Calculated properties

Compound & Symmetry & Theory & Sizes of spin moments (with spin-orbit coupling, Mn) [μB] \\
\hline
monoclinic MnPbKBr5 & C2/c, #15 & r2SCAN+U+rVV10 & 4.42 \\